First-principles data

* MgV2Ru3 [P4/mmm]: r²SCAN magnetic moment per formula unit 0.00 μB
* Al3Fe2 [P-3m1]: MS-PBEl (remark: not the ground state) magnetic moment per formula unit 3.94 μB
* Ga3Pt2 [P-3m1]: r²SCAN magnetic moment per formula unit 0.00 μB
* SrZrGe2O7 [C2]: r²SCAN magnetic moment per formula unit 0.00 μB
* Ir3YB [Cm]: GGA-PBEsol magnetic moment per formula unit 0.00 μB
* Co13Fe2 [C2/m]: r²SCAN magnetic moment per formula unit 29.19 μB
* VTi2B6 [P6/mmm]: r²SCAN magnetic moment per formula unit 0.00 μB
* Al3Gd [R-3m]: r²SCAN magnetic moment per formula unit 0.00 μB
* CoFrF6 [R-3]: r²SCAN (remark: another spin order may be lower) magnetic moment per formula unit 2.0 μB
* TlNaSe2 [I-42d]: r²SCAN magnetic moment per formula unit 0.00 μB
* Bi5CdLi6 [P2/m]: r²SCAN+rVV10 magnetic moment per formula unit 0.00 μB
* PdCoSr2N [P4/mmm]: r²SCAN magnetic moment per formula unit 0.00 μB
* CuAu3Re [C2/c]: r²SCAN (remark: another spin order may be lower) magnetic moment per formula unit 2.3 μB
* Co2Nb [P6_3/mmc]: HSE magnetic moment per formula unit 4.32 μB
* V6LiO15 [Cm]: r²SCAN magnetic moment per formula unit 0.99 μB
* BaCu2Zn3 [P6/mmm]: r²SCAN magnetic moment per formula unit 0.00 μB